cubic Fe3PPd (Pm-3m, No. 221) by PET-OMat-S (machine-learned potential) => conventional cell volume (Z = 1) 73.87 Å³
rhombohedral Be2Mg2N2O (R-3m, No. 166) by r²SCAN => conventional cell volume (hexagonal axes) 169.3 Å³, number of atoms in the cell 21
trigonal Re3S4Se4Ti (P3m1, No. 156) by rVV10 => conventional cell volume (Z = 1) 241.2 Å³
Mg3MoO6 (R-3) by r²SCAN => conventional cell volume (hexagonal axes, Z = 6) 649.2 Å³